[r2SCAN] In3As2Sb (Imm2): unit cell volume (12 atoms) = 367.8 Å³
[r²SCAN+D3(BJ)] Re₂SSeTe₂ (P3m1): unit cell volume (6 atoms) = 133.7 Å³, volume per atom = 22.29 Å³
[r2SCAN] Na₅GaO₄ (P4̄m2): unit cell volume (Z = 2) = 281.6 Å³
[r2SCAN] Sr₃Ta₄O₁₂F₂ (R3̄m): unit cell volume (hexagonal axes, 63 atoms) = 883.9 Å³
[PBEsol] Li8Cu (I4/mmm): unit cell volume (Z = 2) = 312.6 Å³
[r2SCAN] Sr6AsP3 (Cm) (remark: doubtful: it relaxed to a cell whose proportions differ from the given one's by over 8%): unit cell volume = 642.5 Å³, number of formula units Z = 2
[r2SCAN] Ti₁₂Al₄C₉ (C2/m): unit cell volume (Z = 2) = 593.0 Å³, volume per atom = 11.86 Å³
[HSE06] Ca₂GaPN₄ (I4̄): unit cell volume = 198.4 Å³, number of atoms in the cell = 16, volume per atom = 12.40 Å³
[SG4] TeO₂ (Ima2): unit cell volume = 393.9 Å³, number of atoms in the cell = 24, volume per atom = 16.41 Å³
[PBE+SOC] cubic GeTe (Fm-3m): unit cell volume = 218.3 Å³, number of formula units Z = 4
[r2SCAN] Mo₆FeNi₃N₂ (P2₁): unit cell volume (Z = 2) = 292.6 Å³, volume per atom = 12.19 Å³
[r²SCAN+rVV10] Sc2GeSe4 (R-3m): unit cell volume (hexagonal axes, Z = 3) = 497.5 Å³
[HSE06] InGaNSb (R3m): unit cell volume (hexagonal axes, Z = 6) = 503.4 Å³
[rVV10] Sr₃Bi₂Se₄Te₂ (R3̄m): unit cell volume (hexagonal axes, 33 atoms) = 1076 Å³
[AM05] Sr₅Ga (P4/mmm): unit cell volume (6 atoms) = 266.0 Å³
[PET-OMat-S (machine-learned potential)] Nb₂Mn₃Ge (P6₃/mmc): unit cell volume (12 atoms) = 165.9 Å³
[rev-vdW-DF2] Ge2SSe (Pmc21): unit cell volume = 178.5 Å³, number of formula units Z = 2
[r2SCAN] Hg₂Zn₂Ti₉N₈ (P3̄m1): unit cell volume = 242.6 Å³, number of formula units Z = 1
[HSE06] PtS (P42/mmc): unit cell volume (Z = 2) = 74.40 Å³
[HSE06+D3(BJ)] VO₂ (P6₃mc): unit cell volume = 63.57 Å³, number of atoms in the cell = 6
[PET-OMat-S (machine-learned potential)] In₂Ga₂P₃As (Cm): unit cell volume = 388.0 Å³, number of formula units Z = 2, volume per atom = 24.25 Å³
[PBE] chalcopyrite CdSiAs₂: unit cell volume (Z = 4) = 396.6 Å³
[r2SCAN] columbite-type CdNb₂O₆: unit cell volume (Z = 4) = 448.6 Å³
[r2SCAN] Ag₅Gd₂In₃O₁₀ (R3̄m): unit cell volume (hexagonal axes) = 946.2 Å³, number of atoms in the cell = 60
[AM05] K₂PtSe₂ (Immm): unit cell volume = 271.6 Å³, number of atoms in the cell = 10
[r²SCAN+rVV10] KTi₂VO₆ (Cmcm): unit cell volume = 523.2 Å³, number of formula units Z = 4
[r2SCAN] LaVMn₂ (P4/nmm): unit cell volume (56 atoms) = 1102 Å³
[r²SCANh] BaBiAs2 (C2/m): unit cell volume = 500.2 Å³, number of formula units Z = 4, volume per atom = 31.26 Å³
[PBEsol] Fe₉O₁₀ (P1̄) (remark: not the ground state): unit cell volume = 186.6 Å³, number of atoms in the cell = 19, volume per atom = 9.823 Å³
[PET-OMat-S (machine-learned potential)] Heusler MnCu₂Sb: unit cell volume = 250.6 Å³, number of formula units Z = 4
[PBE] ZnIn₂PbO₆ (P6̄m2): unit cell volume = 137.3 Å³, number of atoms in the cell = 10, volume per atom = 13.73 Å³
[r2SCAN] orthorhombic GdFeO₃: unit cell volume (20 atoms) = 229.4 Å³